DFT results

Q: What does PBEsol give for monoclinic CsAuS₃ (space group P2₁/m)?
A: The unit cell volume is 283.9 Å³ and the number of formula units Z is 2.

Task: estimate the r2SCAN+rVV10 result for AcPtSb (space group P213).
Answer: cell volume V (Z = 4) 344.5 Å³ and volume per atom 28.71 Å³

Task: estimate the r2SCAN result for tetragonal AgPt₄Zn₃ (space group I4/mmm).
Answer: cell volume V 235.8 Å³, number of atoms in the cell 16 and volume per atom 14.74 Å³

Task: estimate the PET-OMat-S (machine-learned potential) result for monoclinic Nb₃MoWAl (space group Cm).
Answer: unit-cell volume 205.7 Å³ and number of atoms in the cell 12

Task: estimate the HSE06 result for monoclinic Cd₂Si₂PAs₃ (space group C2).
Answer: unit cell volume 371.7 Å³ and number of formula units Z 2

Q: What does r2SCAN give for EuZn2Sn2 (space group P4/nmm)?
A: The conventional cell volume (10 atoms) is 236.1 Å³ and the volume per atom is 23.61 Å³.

Task: estimate the vdW-DF3-opt1 result for orthorhombic Nb₄CN₃ (space group Amm2).
Answer: cell volume (Z = 2) 174.4 Å³

Q: What does MACE-MPA-0 (machine-learned potential) give for orthorhombic Al₃In₂NAs₄ (space group Imm2)?
A: The volume of the unit cell (Z = 2) is 448.3 Å³ and the volume per atom is 22.41 Å³.

Q: What does PBEsol give for tetragonal TaSbSe₅ (space group I4mm)?
A: The conventional cell volume (Z = 2) is 624.1 Å³.

Task: estimate the PBEsol result for trigonal BaSr₂Fe₂SnO₉ (space group P3̄m1).
Answer: unit cell volume 180.9 Å³ and number of atoms in the cell 15

Task: estimate the r2SCAN+D4 result for AgRh(CO3)2 (space group R-3).
Answer: volume of the conventional unit cell (hexagonal axes, 30 atoms) 323.7 Å³ and volume per atom 10.79 Å³

Q: What does r2SCAN give for OsSeS (space group P213)?
A: The unit cell volume is 196.0 Å³ and the number of atoms in the cell is 12.